Computed values

orthorhombic Pd3NiLa3 (Imm2) was studied in DFT (r2SCAN), where its energy above the ground-state hull equals 47 meV per atom, its E_coh equals 4.80 eV per atom, its Fermi-level density of states equals 0.69 per eV per atom, its bare linear specific-heat coefficient γb equals 11.34 mJ/(mol K²) and its crystal density equals 7.99 g/cm³. NbW3C4 (Fmm2) was studied in PBEsol+DMFT, where its Sommerfeld coefficient γ equals 6.168 mJ/(mol K²). Within PET-MAD, harmonic, on a structure that the potential relaxed and DFT didn't, orthorhombic Y2Ge3N4 (Pma2) is found to have a MLIP ratio of the top to the bottom of the first phonon gap (1 if gapless) of 1, a zero-point vibrational energy (ZPVE) from a machine-learning interatomic potential of 62.7 meV per atom and a vibrational entropy at 298 K from a machine-learning potential of 182.7 J/(mol K). orthorhombic GeO2 (Ama2) was studied in DFT (r2SCAN), where its entropy of lattice vibrations at 50 K equals 6.3 J/(mol K), its entropy of lattice vibrations at 100 K equals 17.4 J/(mol K), its entropy of lattice vibrations at 200 K equals 39.6 J/(mol K), its entropy of lattice vibrations at 298 K equals 58.5 J/(mol K), its entropy of lattice vibrations at 600 K equals 100.5 J/(mol K) and its entropy of lattice vibrations at 1000 K equals 135.9 J/(mol K). In the lab, GeO2 (phase not stated) shows a standard entropy of 55.3 J/(mol K) (298 K). orthorhombic AlPtPd14 (Amm2) was studied in DFT (r2SCAN), where its energy above the ground-state hull equals 24 meV per atom, its E_coh equals 4.32 eV per atom, its Fermi-level density of states equals 1.28 per eV per atom, its bare linear specific-heat coefficient γb equals 48.5 mJ/(mol K²), its crystal density equals 11.95 g/cm³ and its SOC-corrected formation energy equals -0.157 eV per atom. orthorhombic In3MgSc4 (Pmma) was studied in DFT (r2SCAN), where its energy above the ground-state hull equals 25 meV per atom, its E_coh equals 3.57 eV per atom, its Fermi-level density of states equals 0.49 per eV per atom, its bare linear specific-heat coefficient γb equals 9.20 mJ/(mol K²) and its crystal density equals 5.09 g/cm³. hexagonal InCaGe (P-62m) was studied in DFT (r2SCAN), where its energy above the ground-state hull equals 63 meV per atom, its E_coh equals 3.30 eV per atom, its Fermi-level density of states equals 0.37 per eV per atom, its bare linear specific-heat coefficient γb equals 2.64 mJ/(mol K²) and its crystal density equals 5.14 g/cm³. Within DFT (r2SCAN), trigonal ZnPt2CaSi2 (P-3m1) is found to have an energy above the ground-state hull of 82 meV per atom, an E_coh of 4.82 eV per atom, a Fermi-level density of states of 0.28 per eV per atom, a bare linear specific-heat coefficient γb of 3.90 mJ/(mol K²), a crystal density of 8.71 g/cm³ and a SOC-corrected formation energy of -0.761 eV per atom.